Simulation summary

According to r²SCAN+rVV10, Ra₂SiSe₂S₂ [#11] has a volume of the conventional unit cell of 422.0 Å³ and a number of atoms in the cell of 14. At the r2SCAN meta-GGA level, Sc₃InSi₄O₁₄ [#166] shows a cell volume V (hexagonal axes) of 611.0 Å³, a number of formula units Z of 3 and a volume per atom of 9.258 Å³. According to HSE06 hybrid DFT, Ba₂BiInS₅ [#36] has a volume of the unit cell of 991.5 Å³, a number of atoms in the cell of 36 and a volume per atom of 27.54 Å³. At the r²SCAN+rVV10 level, CaBeZnAs₂ [#10] shows a volume of the conventional unit cell (Z = 2) of 190.6 Å³. According to AM05, zinc-blende calcium oxide has a unit-cell volume of 140.2 Å³ and a number of formula units Z of 4. At the DFT (PBE) level, SnSi₂ [#74] shows a cell volume of 297.6 Å³ and a number of atoms in the cell of 12. At the PET-OMat-S (machine-learned potential) level, CsRbHgTe [I-4m2] shows a unit cell volume of 357.7 Å³ and a number of atoms in the cell of 8. According to r²SCAN+rVV10, C₁₄H₁₄N₂O₂S₂ [#2] has a unit cell volume (Z = 2) of 702.4 Å³. At the DFT (PBEsol) level, Ir3Al3Si [R-3m] shows a volume of the unit cell (hexagonal axes, Z = 3) of 306.8 Å³. According to LAK, Ti₃Zn₂Ga [#123] has a unit cell volume of 95.66 Å³ and a number of atoms in the cell of 6. At the r2SCAN meta-GGA level, PNbO4 [Cmcm] shows a unit cell volume of 391.9 Å³ and a number of formula units Z of 4. According to DFT (PBEsol), Zr4CAs4 [I4/mmm] has a conventional cell volume of 462.8 Å³ and a number of formula units Z of 2. At the DFT (PBEsol) level, YScAlN₃ [#44] shows a unit cell volume (Z = 2) of 137.3 Å³. At the DFT (PBEsol) level, Co₄Fe₃Pd [#187] shows a unit cell volume of 90.55 Å³ and a number of atoms in the cell of 8. At the r²SCAN+rVV10 level, AmI2 [P21/c] shows a cell volume of 467.6 Å³ and a number of formula units Z of 4. According to rVV10, MgAg2In [Fm-3m] has a unit cell volume (Z = 4) of 314.0 Å³. At the SevenNet-l3i5 (machine-learned potential) level, TiYAl2O6 [P4/mmm] shows a conventional cell volume (Z = 1) of 97.95 Å³. According to r²SCAN+D4, V₂O₂(OH)₃ [#8] has a unit-cell volume (20 atoms) of 170.0 Å³ and a volume per atom of 8.500 Å³. According to DFT (PBE), Au [Im-3m] has a cell volume of 36.21 Å³ and a number of atoms in the cell of 2. According to DFT (PBE), Cs₂SeS₂ [#36] has a unit cell volume of 746.4 Å³ and a number of atoms in the cell of 20. At the r²SCANh level, Sr₂TaN₃ [#15] shows a unit cell volume (Z = 8) of 850.6 Å³. According to r2SCAN meta-GGA, La₂ThGe₂ [#127] has a unit-cell volume (10 atoms) of 286.8 Å³. According to r2SCAN meta-GGA, Ca₂GaTaO₆ [#11] has a cell volume of 231.0 Å³ and a number of formula units Z of 2. At the HSE06 hybrid DFT level, Rh₂ZnAl [#225] shows a volume of the unit cell of 210.8 Å³ and a number of formula units Z of 4. At the DFT (PBEsol) level, AlB2-type MgB2 [P6/mmm] shows a unit cell volume of 28.44 Å³ and a number of formula units Z of 1. According to r2SCAN meta-GGA, Co₂Ga₂Ge [#164] has a unit cell volume (Z = 1) of 66.41 Å³. At the r²SCAN+rVV10 level, Cd₃TeS₂ [#43] shows a unit-cell volume (96 atoms) of 2676 Å³. According to PET-OMat-S (machine-learned potential), InAuTe [#194] has a unit cell volume (Z = 2) of 169.4 Å³. At the DFT (PBE) level, InGa₅N₆ [#156] shows a unit cell volume (Z = 1) of 149.5 Å³. At the MEAM (force field) level, dhcp palladium shows a conventional cell volume (4 atoms) of 58.87 Å³. At the r2SCAN meta-GGA level, Cs₂NiW₃O₁₂ [#155] shows a unit-cell volume (hexagonal axes) of 778.1 Å³ and a number of formula units Z of 3. According to MS-B86bl, HfTiIr4Zn2 [P4/mmm] has a unit-cell volume (8 atoms) of 116.9 Å³ and a volume per atom of 14.61 Å³.